First-principles data

a calculation of effective masses (r²SCAN on HSE06's structure, without spin-orbit coupling) gives ZrCu₂Rb₂S₄ [C2/m] a hole mass in the lightest direction of 0.40 mₑ, a holes' distance to the next band at their edge of 0.43 eV, an electrons' least distance to the next band, among the states near their edge of 1.24 eV, a holes' least distance to the next band, among the states near their edge of 0.34 eV, a distance from the electrons' edge to the other spin's of 0.00 eV and a distance from the holes' edge to the other spin's of 0.00 eV.
r²SCAN+rVV10 predicts that YRhTe [P63mc] has a volume of 22 Å³/atom.
HSE06 gives PdSe₆I₂ [P1̄] a theoretical least direct gap of 1.22 eV.
r2SCAN gives CuAu-type BiLi a phonon-limited resistivity at 300 K along the best direction in r2SCAN of 9.84 μΩ cm.